Computed values

Mo3S4Te2 in Cm / rVV10 / volume of the conventional unit cell: 378.9 Å³ / number of formula units Z: 2 / volume per atom: 21.05 Å³
La13Mn2Cu2Ag2 in Immm / r²SCAN / volume of the conventional unit cell (Z = 2): 1205 Å³
Hf6O in P-31c / GGA-PBEsol / volume of the conventional unit cell (14 atoms): 264.6 Å³
RuNiGe2 in P21/m / PET-OMat-S (machine-learned potential) / volume of the conventional unit cell: 115.7 Å³ / number of formula units Z: 2 / volume per atom: 14.46 Å³
Sr2NbN3 in C2/c / PET-MAD-S 1.6 (machine-learned potential) / volume of the conventional unit cell (Z = 8): 846.9 Å³
L21 Co2FeSi / r²SCAN / volume of the conventional unit cell (Z = 4): 175.6 Å³
TaAu3 in Pm-3m / PET-OMat-S (machine-learned potential) / volume of the conventional unit cell: 72.77 Å³ / number of formula units Z: 1
Nb6WSi in Pm-3 / r²SCAN / volume of the conventional unit cell: 137.2 Å³ / number of formula units Z: 1
PdPbBr6 in R-3m / GGA-PBEsol / volume of the conventional unit cell (hexagonal axes): 791.3 Å³ / number of formula units Z: 3
SrAl2SnO6 in I-42m / GGA-PBEsol / volume of the conventional unit cell (20 atoms): 206.5 Å³
Hg2SnSiAs4 in I-4 / r²SCAN+rVV10 / volume of the conventional unit cell: 414.7 Å³ / number of atoms in the cell: 16
Fe2Pt3Al in Cmmm / PET-OMat-S (machine-learned potential) / volume of the conventional unit cell: 339.4 Å³ / number of atoms in the cell: 24